orthorhombic Os3O8 (#65), gap: HSE06, wavelength: 365, period: 100, width: 30, height: 150
functional: r2SCAN, with independent particles
film's refractive index n at 365 nm: 2.01
film's extinction coefficient k at 365 nm: 1.27